First-principles data

Li4BN2(N3) (C2/m) by DFT (r2SCAN) (remark: without LO-TO splitting) => top zone-centre optical mode 2166 cm⁻¹
AlBP2 (P-4m2), at 15 GPa by DFT (PBEsol) => a 3.335 Å, cell length c 5.090 Å, ρ 2.926 g/cc, nearest-neighbor distance averaged over all atoms 2.036 Å, shortest B–neighbor distance in the first coordination shell 1.966 Å, longest B bond length in the first coordination shell 1.966 Å
trivanadium tetrasulfide (C2/m) by DFT (r2SCAN) => net magnetization 0.00 Bohr magnetons per atom
CMo2Si (Pmm2) by MACE-MPA-0 (machine-learned potential) (remark: doubtful: it relaxed to a cell whose proportions differ from the given one's by over 8%) => volume per atom 13.2 Å3/atom
Al2Ge2MgN4 (P-3m1) by r2SCAN+rVV10 => ρ 4.23 g/cc, cohesive energy E_c 4.86 eV/atom
barium zincate (I-42d) by DFT (r2SCAN) => electronic part of the relative permittivity (ε_el) 4.17, frequency of the lowest Γ-point optical mode 102 cm⁻¹, top of the phonon spectrum at Γ with the LO–TO correction applied 557 cm⁻¹, mean infrared-active phonon frequency 152 cm⁻¹
(HF)(NF3) (P21) by rev-vdW-DF2 => ρ 1.84 g/cc, formation energy with respect to competing phases 2 meV atom⁻¹
Mn2Zn (P6/mmm) by DFT (PBE) => max. atomic moment 2.52 μ_B, magnetic polarization J 0.00 T, magnitude of the spin polarisation of the Fermi-level density of states 0.0 %, energy of the lowest non-ferromagnetic order relative to the ferromagnetic state -197 meV per magnetic atom
wolframite indium tantalate (P2/c) by the Bethe-Salpeter equation (on r2SCAN's bands) => BSE-calculated electron–hole binding energy of the lowest-lying spin-singlet exciton 0.730 eV, energy separation from S_1 to the first bright excitonic state 102 meV, energy difference ΔE between the first non-dark singlet state and the lowest singlet state 102 meV, total oscillator strength f_tot of the first bright exciton 0.22 per nm³, lowest bright exciton oscillator strength for optimally polarised light 0.6 per nm³, E(S_1) − E(T_1) 120.9 meV
VZn3 (Pm-3m), at 2 GPa by DFT-LDA => wavenumber of the lowest-lying optical phonon at the Brillouin zone centre (negative if imaginary) 167.1 cm⁻¹
CdCuSc (P-62m) by DFT (PBEsol) => compression modulus 93 GPa
KPt3 (Pm-3m), (110) surface plane by r2SCAN+rVV10 => workfunction 2.88 eV